First-principles data

r²SCAN with HSE06 band edges run on As2 Mg1 O8 Zn2 in P2_1/c, no. 14, H_{i} finished: (+1/−1) CTL above the VBM = 3.72 eV, (+1/−1) CTL below the CBM = 1.17 eV
r²SCAN with HSE06 band edges run on La3ONS2 in C2/m, La vacancy, site 4i at 0.2 0 0.67 finished: (+3/+2) CTL above the VBM = 0.58 eV, (+3/+2) CTL below the CBM = 2.35 eV, (+2/+1) CTL above the VBM = 0.89 eV, (+2/+1) CTL below the CBM = 2.04 eV, (+1/0) CTL above the VBM = 1.12 eV, donor ionization energy (+1/0) = 1.80 eV
DD-RSH-CAM run on orthorhombic Sc2Mo3O12, Nb_{Mo}, 8d site (0.14, 0.4, 0.38) finished: (+2/+1) CTL above the VBM = 2.93 eV, (+2/+1) CTL below the CBM = 4.46 eV, (+1/−1) CTL above the VBM = 3.00 eV, (+1/−1) CTL below the CBM = 4.38 eV
r²SCAN run on rutile GeO2 in P4_2/mnm, no. 136, As_{Ge}–Al_{Ge} center (remark: at or just beyond a band edge in HSE06) finished: (0/−2) CTL above the VBM = 3.05 eV
r²SCAN with HSE06 band edges run on Ca4(CN2)N2 in Pnma, interstitial Cu (remark: further charges may be stable) finished: (+3/+2) CTL above the VBM = 0.05 eV, (+3/+2) CTL below the CBM = 2.74 eV, (+2/+1) CTL above the VBM = 0.28 eV, (+2/+1) CTL below the CBM = 2.51 eV, (+1/−1) CTL above the VBM = 2.01 eV, (+1/−1) CTL below the CBM = 0.77 eV
HSE06 run on In1 N1, O_{N} (remark: further charges may be stable) finished: (+1/0) CTL above the VBM = 0.67 eV, donor ionization energy (+1/0) = 0.00 eV
r²SCAN+rVV10 with HSE06 band edges run on orthorhombic SiAs2 in Pbam, S on As's site, site 4h at 0.05 0.89 0.5 (remark: further charges may be stable) finished: (+1/−1) CTL above the VBM = 1.36 eV, (+1/−1) CTL below the CBM = 0.13 eV
DD-RSH-CAM run on C4H2Cl2N4O2 in C2/c, no. 15, V_{Cl}, 8f (0.16, 0.24, 0.36) (remark: further charges may be stable) finished: (+1/0) CTL above the VBM = 1.28 eV, donor ionization energy (+1/0) = 3.96 eV, acceptor ionization energy (0/−1) = 5.08 eV, (0/−1) CTL below the CBM = 0.16 eV
HSE06 run on Cd1 S1 in P6_3mc, no. 186, S_{i} finished: (+2/+1) CTL above the VBM = 0.38 eV, (+2/+1) CTL below the CBM = 1.81 eV, (+1/0) CTL above the VBM = 0.53 eV, donor ionization energy (+1/0) = 1.66 eV
PBE0 run on ferroelectric orthorhombic HfO2, Y_{Hf}–Ta_{Hf} center (remark: some electrons of Ta_Hf–Y_Hf(-4) may be the host's own; some electrons of Ta_Hf–Y_Hf(-5) may be the host's own; Ta_Hf–Y_Hf(-5) may not be converged) finished: (−4/−5) CTL above the VBM = 6.07 eV
HSE06 run on Ba1 Pt2 S3 in P4_12_12, no. 92, Cl_{S}, 8b site (0.17, 0.26, 0.75) finished: (+1/0) CTL above the VBM = 1.60 eV, donor ionization energy (+1/0) = 0.48 eV, acceptor ionization energy (0/−1) = 1.82 eV, (0/−1) CTL below the CBM = 0.25 eV
DD-RSH-CAM run on K3OI in Pm-3m, O vacancy (remark: further charges may be stable) finished: (+2/+1) CTL above the VBM = 1.70 eV, (+2/+1) CTL below the CBM = 2.54 eV, (+1/0) CTL above the VBM = 3.28 eV, donor ionization energy (+1/0) = 0.96 eV
r²SCAN with HSE06 band edges run on Bi3 Lu1 O6 in R-3, no. 148, F_{O}, 18f (0.02, 0.17, 0.87) finished: (+1/0) CTL above the VBM = 2.77 eV
r²SCAN run on cubic diamond (C), V_{C}–V_{C} center finished: (+2/+1) CTL above the VBM = -0.17 eV, (+1/0) CTL above the VBM = 0.64 eV, acceptor ionization energy (0/−1) = 1.82 eV, (−1/−2) CTL above the VBM = 2.59 eV
r²SCAN with HSE06 band edges run on MgSc2Se4 spinel, Co_{Mg} finished: acceptor ionization energy (0/−1) = 1.79 eV, (0/−1) CTL below the CBM = 0.25 eV
HSE06 run on Hf1 S3 Sn1 in Pnma, no. 62, Sb_{Sn} (remark: further charges may be stable) finished: (+1/−1) CTL above the VBM = 1.64 eV, (+1/−1) CTL below the CBM = 0.03 eV
HSE06 run on Hf2RuPdBi2 in I-42d, interstitial H finished: (+1/0) CTL above the VBM = 0.55 eV, donor ionization energy (+1/0) = 0.00 eV
r²SCAN+rVV10 with HSE06 band edges run on Cd1 Se2 Zn1 in Cm, no. 8, V_{Cd}, Wyckoff position 2a (0, 0, 0) finished: (−1/−2) CTL above the VBM = 0.92 eV, (−1/−2) CTL below the CBM = 0.92 eV
HSE06 run on Sc4SeS5 in C2/m, interstitial Sc (remark: further charges may be stable) finished: (+3/+2) CTL above the VBM = 0.83 eV, (+3/+2) CTL below the CBM = 0.16 eV, (+2/+1) CTL above the VBM = 0.92 eV, (+2/+1) CTL below the CBM = 0.07 eV, (+1/0) CTL above the VBM = 0.97 eV, donor ionization energy (+1/0) = 0.02 eV
r²SCAN+rVV10 with HSE06 band edges run on 2H-MoSeS in P6_3mc, no. 186, V_{Mo} finished: acceptor ionization energy (0/−1) = 0.42 eV, (0/−1) CTL below the CBM = 0.94 eV, (−1/−2) CTL above the VBM = 0.93 eV, (−1/−2) CTL below the CBM = 0.43 eV, (−2/−3) CTL above the VBM = 1.26 eV, (−2/−3) CTL below the CBM = 0.10 eV
r²SCAN with HSE06 band edges run on pyrite-type ZnO2, F_{O} (remark: further charges may be stable) finished: acceptor ionization energy (0/−1) = 1.21 eV, (0/−1) CTL below the CBM = 3.26 eV
r²SCAN+rVV10 with HSE06 band edges run on Te1 Zn1 in P6_3mc, no. 186, Co_{Zn}, 2b site (1/3, 2/3, 0.12) (remark: further charges may be stable) finished: acceptor ionization energy (0/−1) = 1.39 eV, (0/−1) CTL below the CBM = 0.94 eV
HSE06 run on monoclinic ZrO2 in P21/c, Ta on Zr's site next to a vacancy of O finished: acceptor ionization energy (0/−1) = 4.87 eV, (−1/−3) CTL above the VBM = 5.17 eV
r²SCAN run on wurtzite AlN in P63mc, N vacancy (remark: at or just beyond a band edge in HSE06) finished: (−2/−3) CTL above the VBM = 5.44 eV